r²SCAN+U gives Gd3MoO7 (gadolinium molybdenum oxide) (Pnma, #62) a VB effective density of states at room temperature of 4.6e+20 cm^-3, a splitting between the top valence band and the next same-spin band of 0.00 eV and a splitting between the highest spin-up and highest spin-down valence states of 1.20 eV.
r²SCAN+rVV10 gives Rb2SrZn2S4 (rubidium strontium zinc sulfide) (C2/m, #12) a conduction-band effective mass of 0.31 mₑ.
r²SCAN+U gives Ba3V(BO3)3 (R-3, #148) a VBM offset between the two spin channels of 1.43 eV and a width of the fully spin-polarized energy window above the CBM of 1.26 eV.
r²SCAN predicts that Cr5Se8 (chromium selenide) (C2/m, #12) has a 11 component of the elastic stiffness tensor in Voigt notation of 74.9 GPa, a 12 component of the elastic stiffness tensor in Voigt notation of 38.1 GPa, a 13 component of the elastic stiffness tensor in Voigt notation of 35.7 GPa, a 22 component of the elastic stiffness tensor in Voigt notation of 112 GPa, a 23 component of the elastic stiffness tensor in Voigt notation of 38.9 GPa and a 33 component of the elastic stiffness tensor in Voigt notation of 117 GPa.
r²SCAN predicts that Hf5Si3 (hafnium silicide) (P63/mcm, #193) (T/K = 300) has a 50% quantile of the κL-weighted phonon frequency distribution of 67 cm^-1 and a 90% quantile of the κL-weighted phonon frequency distribution of 170 cm^-1.
r²SCAN predicts that the (001) face of LiMgAlSe3 (lithium magnesium aluminum selenide) (Cc, #9) (remark: perhaps lowered by a distortion) has a surface energy γ of 0.58 J/m2.
r²SCAN gives intermetallic Nb2PdAl (P4/mmm, #123) a density of states at the Fermi level of 0.61 per eV per atom.
r²SCAN gives ZrTaC2 (zirconium tantalum carbide) (R-3m, #166) a mean atomic volume of 12.0 A^3/atom.